Task: estimate the r2SCAN result for Ag2HgIrF8 [P2/m].
Answer: silver 4d occupation number per atom 9.9, occupied Ag 4d band center relative to the valence band maximum -1.28 eV, mercury 5d occupation number per atom 9.8, occupied Hg 5d band center relative to the valence band maximum -5.88 eV, iridium 5d occupation number per atom 6.5 and occupied Ir 5d band center relative to the valence band maximum -3.47 eV

Task: estimate the r2SCAN+rVV10 result for tetragonal NbRu(111) on top of rhombohedral strontium cyanamide (01-12) (remark: this method failed a lab check: work of separation).
Answer: ideal work of separation (W_sep) 1.58 J/m2

Task: estimate the r2SCAN result for Ta7Ir6 [R-3m].
Answer: unscreened Drude plasma energy 2.80 eV, lowest unscreened intraband plasma energy over electric-field directions 2.40 eV, position of the lowest plasmon resonance 16.21 eV, solar energy absorption of an opaque layer 40 %, T_lum (film thickness 10 nm) 17 % and spectral extent of optical hyperbolicity 0.00 eV

Task: estimate the r2SCAN+rVV10 result for Zn37.5Al10O52.5 glass (remark: a learned potential made the glass).
Answer: density 4.92 g/cm³